{"formula": "monoclinic MgNiBr4", "sg": "C2/m, No. 12", "xc": "r2SCAN+rVV10", "total spin moment [μB per formula unit]": 0.00}
{"formula": "Ruddlesden-Popper Ca4Ti3O10", "xc": "HSE06 hybrid DFT", "magnetic moment [μB/formula unit]": 0.00}
{"formula": "rhombohedral ScZr6Pb2C6", "sg": "R-3m, No. 166", "xc": "r2SCAN meta-GGA", "total magnetic moment [μB per formula unit]": 0.00}
{"formula": "monoclinic Rb2NbVO6", "sg": "C2/m, No. 12", "xc": "GGA-PBEsol", "magnetic moment [μB per formula unit]": 0.00}
{"formula": "tetragonal RuNiSi", "sg": "P4/nmm, No. 129", "xc": "rMS-RPBEl", "remark": "another spin order may be lower", "total magnetic moment [μB/formula unit]": 1.39}
{"formula": "tetragonal Zn4GaPS4", "sg": "I-4, No. 82", "xc": "r2SCAN meta-GGA", "net magnetic moment [μB per formula unit]": 0.00}
{"formula": "K2Ba5Pt4Zn4C12", "sg": "P-3m1", "xc": "r2SCAN+rVV10", "magnetic moment per formula unit [μB]": 0.00}
{"formula": "Co3Si", "sg": "Cmcm", "xc": "r2SCAN+SOC", "magnetic moment [μB per formula unit]": 3.28}
{"formula": "hexagonal CsCdBr3", "sg": "P6_3/mmc, No. 194", "xc": "HSE06+D3", "magnetic moment [μB per formula unit]": 0.00}
{"formula": "FeIrAl", "sg": "C2/m", "xc": "r2SCAN+rVV10", "total spin moment [μB per formula unit]": 2.96}
{"formula": "cubic Mn6PtAl", "sg": "Pm-3, No. 200", "xc": "v2-sregTM", "remark": "another spin order may be lower", "net magnetic moment [μB per formula unit]": 21.10}
{"formula": "CsAu3S2", "sg": "P-3m1", "xc": "r2SCAN+rVV10", "total spin moment per formula unit [μB]": 0.00}
{"formula": "Li2NiCuO4", "sg": "Imma", "xc": "PBE+U", "remark": "another spin order may be lower", "magnetic moment [μB/formula unit]": 1.00}
{"formula": "La2BiTe3", "sg": "P-4m2", "xc": "r2SCAN+rVV10", "net moment [μB/formula unit]": 0.00}
{"formula": "ilmenite TiNiO3", "sg": "R-3", "xc": "GGA-PBEsol", "remark": "other calculations of this phase find no net moment", "total spin moment per formula unit [μB]": 2.0}
{"formula": "monoclinic Zr8Ge7RuO32", "sg": "C2, No. 5", "xc": "r2SCAN meta-GGA", "magnetic moment [μB/formula unit]": 0.00}
{"formula": "Rb2Fe2Ge2O7", "sg": "Cm", "xc": "PBE+U", "remark": "another spin order may be lower", "net magnetic moment [μB per formula unit]": 8.00}
{"formula": "2H-TaS2", "xc": "r2SCAN+D4", "remark": "the magnetic order is undecided", "net magnetic moment per f.u. [μ_B]": 0.71}
{"formula": "CuInSn2O6", "sg": "Amm2", "xc": "DFT-LDA", "net magnetic moment [μB/formula unit]": 0.18}
{"formula": "Ba2Mn4PbGe3", "sg": "Amm2", "xc": "r2SCAN meta-GGA", "remark": "doubtful: it relaxed to a cell whose proportions differ from the given one's by over 8%; another spin order may be lower", "magnetic moment [μB per formula unit]": 15.99}
{"formula": "trigonal IrAlCoCu", "sg": "P3m1, No. 156", "xc": "DFT-LDA", "remark": "another spin order may be lower", "magnetic moment [μB/formula unit]": 0.58}
{"formula": "rhombohedral Pt3Te2", "sg": "R-3m, No. 166", "xc": "r2SCAN+D4", "net magnetic moment [μB/formula unit]": 0.00}
{"formula": "rhombohedral K3CuTe2", "sg": "R-3c, No. 167", "xc": "r2SCAN+rVV10", "total magnetic moment [μB per formula unit]": 0.00}
{"formula": "hexagonal HoMn6Ge6", "sg": "P6/mmm, No. 191", "xc": "r2SCAN meta-GGA", "remark": "4f moments left out", "magnetic moment [μB/formula unit]": 0.00}